DFT results

## Sr2Co2O5 [P4/mmm]
LDA results
remark: other calculations of this phase find no net moment
net magnetic moment: 3.71 μB per formula unit

## Sr5Bi3O [I4/mcm]
r2SCAN results
net magnetic moment: 0.00 μB per formula unit

## Ti2FePt9 [P4/mmm]
r2SCAN results
remark: not the ground state
net magnetic moment: 5.18 μB per formula unit

## Ca4MgAl10C10 [P-3m1]
r2SCAN results
net magnetic moment: 0.00 μB per formula unit

## Sc4Pt3Ga [R-3m]
r2SCAN results
net magnetic moment: 0.00 μB per formula unit

## LiCaVO4 [I212121]
r²SCAN+U results
net magnetic moment: 0.00 μB per formula unit

## Cd4SiAs4 [I41/amd]
r²SCAN+rVV10 results
net magnetic moment: 0.00 μB per formula unit

## molybdenum oxide dichloride [C2/m]
r²SCAN0 results
remark: in its own antiferromagnetic order
net magnetic moment: 0.00 μB per formula unit